First-principles data

We ran PBE+U on GdAgAl in P2_1/m, No. 11 and found that its total magnetic moment per formula unit is 0.00 μB. We ran PBEsol on Ti6Cr7 in R-3m, No. 166 and found that its total magnetic moment per formula unit is 0.00 μB. When Sc2CI2 in R-3m is calculated with r2SCAN+D4, the total magnetic moment per formula unit is 0.00 μB. When Sr7Co2O10 in Imm2, No. 44 is calculated with r2SCAN+U, the total magnetic moment per formula unit is 0.00 μB. We ran PBE on awaruite (Ni3Fe) and found that its total magnetic moment per formula unit is 4.80 μB. We ran optB88-vdW on RhPd2Ni in Pmm2, No. 25 (remark: another spin order may be lower) and found that its total magnetic moment per formula unit is 1.68 μB. We ran r²SCAN on Sc15Ti16N32 in P-4m2, No. 115 and found that its total magnetic moment per formula unit is 0.00 μB. We ran r²SCAN on Mg2SiO4 in I-42d and found that its total magnetic moment per formula unit is 0.00 μB. When AgZn2GaS4 in Pmn21 is calculated with r²SCAN, the total magnetic moment per formula unit is 0.00 μB. We ran LDA on V3Si in P6_3/mmc, No. 194 and found that its total magnetic moment per formula unit is 0.00 μB. When Al4SiC2 in R-3m, No. 166 is calculated with r²SCAN, the total magnetic moment per formula unit is 0.00 μB. When RbSrNb2O6 in P4/mmm, No. 123 is calculated with r2SCAN+rVV10, the total magnetic moment per formula unit is 0.00 μB. We ran r²SCAN on RuFe in Pm-3m, No. 221 (remark: other calculations of this phase find no net moment) and found that its total magnetic moment per formula unit is 3.93 μB. We ran r²SCAN on Li2MgO2 in Pbcn, No. 60 and found that its total magnetic moment per formula unit is 0.00 μB. When LaCrTeO6 in P-31m, No. 162 is calculated with PBEsol (remark: another spin order may be lower), the total magnetic moment per formula unit is 2.00 μB. When K3DySb2O6 in P-3m1, No. 164 is calculated with r²SCAN (remark: 4f moments left out), the total magnetic moment per formula unit is 0.00 μB. When SnGe3O8 in Immm, No. 71 is calculated with r²SCAN, the total magnetic moment per formula unit is 0.00 μB. We ran r²SCAN on RhCuH in P4/mmm and found that its total magnetic moment per formula unit is 0.00 μB. We ran r²SCAN on NaGe in C2/c, No. 15 and found that its total magnetic moment per formula unit is 0.00 μB. When willemite (Zn2SiO4) is calculated with PBEsol, the total magnetic moment per formula unit is 0.00 μB. We ran r²SCAN on Ac2BiTe in Fd-3m, No. 227 and found that its total magnetic moment per formula unit is 0.00 μB. We ran r²SCAN on Sr5ZnSn2N2 in P4/mmm, No. 123 and found that its total magnetic moment per formula unit is 0.00 μB. We ran r²SCAN on CaScB4 in P6/mmm, No. 191 and found that its total magnetic moment per formula unit is 0.00 μB. When Cs2MnCrS4 in Imm2 is calculated with r²SCAN, the total magnetic moment per formula unit is 3.00 μB. When GdSbO4 in P2/c, No. 13 is calculated with PBEsol (remark: another spin order may be lower), the total magnetic moment per formula unit is 7.00 μB. We ran r²SCAN on YInS3 in P212121 and found that its total magnetic moment per formula unit is 0.00 μB. We ran WC on SmCd in Pm-3m, No. 221 and found that its total magnetic moment per formula unit is 6.02 μB. We ran r²SCAN on MgFe6Sn6 in P6/mmm, No. 191 and found that its total magnetic moment per formula unit is 0.00 μB. We ran LDA on CrIr7 in Fm-3m and found that its total magnetic moment per formula unit is 0.8 μB. We ran PBE on CrTiTaO6 in P4_2nm, No. 102 and found that its total magnetic moment per formula unit is 0.00 μB. When MnPdF6 in P312 is calculated with r2SCAN+U, the total magnetic moment per formula unit is 0.00 μB. We ran HSE06 on CuGa2O2(AsO4) in C2/c, No. 15 and found that its total magnetic moment per formula unit is 0.00 μB.